Computed values

Ge3HfO8 (C2/m) by DFT (PBEsol) → unit-cell volume 243.5 Å³, number of formula units Z 2
Cu3PO4 (I-42m) by r2SCAN meta-GGA → volume of the conventional unit cell (16 atoms) 178.4 Å³
MoTc3 (Pm-3m) by r2SCAN meta-GGA → unit cell volume 58.56 Å³, number of formula units Z 1
InAl3Te6 (P31) by r2SCAN meta-GGA → unit cell volume 1016 Å³, number of formula units Z 3, volume per atom 33.88 Å³
CdI2-type HfSe2 by PBE+D3(BJ) → volume of the conventional unit cell (3 atoms) 72.59 Å³, volume per atom 24.20 Å³
LaBi2GaBr3 (P4/mmm) by r2SCAN meta-GGA → conventional cell volume 239.8 Å³, number of formula units Z 1
Na2WMn3O8 (C2/c) by PBE+U → unit cell volume 733.6 Å³, number of formula units Z 4
W2N3Br3 (Pm) by r2SCAN+rVV10 → cell volume (8 atoms) 151.1 Å³, volume per atom 18.88 Å³
LaPrV2O6 (P4/mmm) by DFT (PBE) → volume of the unit cell (10 atoms) 116.9 Å³
Fe3Cu (Pm-3m) by DFT (PBEsol) → unit cell volume 43.46 Å³, number of formula units Z 1, volume per atom 10.87 Å³
Ta3PdNi2 (P4/mmm) by HSE06 hybrid DFT → unit cell volume 88.04 Å³, number of atoms in the cell 6
Na2Pt3Se4 (Fmmm) by r2SCAN+rVV10 → conventional cell volume 810.4 Å³, number of formula units Z 4, volume per atom 22.51 Å³
BaSrBiAsO6 (R3) by HSE06 hybrid DFT → cell volume V (hexagonal axes, 30 atoms) 419.7 Å³
RuPdGe2 (Pmn2_1) by r2SCAN meta-GGA → unit-cell volume 122.3 Å³, number of formula units Z 2
CuAgIn (Ima2) by r2SCAN meta-GGA → unit cell volume (Z = 4) 206.3 Å³
Sb4SeSTe4 (Pm) by HSE06+D3(BJ) → unit cell volume 283.1 Å³, number of atoms in the cell 10
CsRbSnTeS2 (C2/m) by r2SCAN+rVV10 → unit-cell volume (24 atoms) 906.7 Å³
Rb3TaO8 (I-42m) by MACE-MPA-0 (machine-learned potential) → unit cell volume 428.3 Å³, number of formula units Z 2
Be3ZnSTe2Se (Cm) by MACE-MPA-0+D3(BJ) (machine-learned potential) → conventional cell volume (16 atoms) 321.2 Å³
Sr2AlNbO6 (P4/mmm) by DFT (PBEsol) → unit-cell volume 119.5 Å³, number of formula units Z 1, volume per atom 11.95 Å³
Hf (I-43d) by r2SCAN meta-GGA → unit-cell volume (16 atoms) 358.6 Å³
NaSr2AsCl2 (P-6m2) by DFT (PBEsol) → unit-cell volume 173.3 Å³, number of atoms in the cell 6
Zn2LaInSi (I4mm) by optB88-vdW → cell volume V (Z = 2) 211.7 Å³
AgAlSnS4 (I-4) by BEEF-vdW → unit cell volume 353.7 Å³, number of formula units Z 2